Computed values

TaB (No. 63) by DFT-LDA -> cell volume (Z = 4) 87.69 Å³, volume per atom 10.96 Å³
Ca2N2S (No. 15) by PET-MAD-S 1.6 (machine-learned potential) -> cell volume (20 atoms) 352.2 Å³
ZrAu5Sb (No. 123) by mBEEF -> cell volume 138.7 Å³, number of atoms in the cell 7, volume per atom 19.81 Å³
Ba2ZrTiO6 (Fm-3m) by r²SCAN+D3(BJ)-ATM -> cell volume 546.0 Å³, number of formula units Z 4
Ba6NiAu (No. 163) by BEEF-vdW -> cell volume (16 atoms) 824.3 Å³
orthorhombic perovskite LaGaO3 by r²SCAN -> cell volume (20 atoms) 237.4 Å³, volume per atom 11.87 Å³
NiIrPt4Al8 (No. 10) by r²SCAN -> cell volume (Z = 1) 209.4 Å³, volume per atom 14.96 Å³
Nb4Cu3 (No. 191) by r²SCAN -> cell volume (Z = 1) 106.4 Å³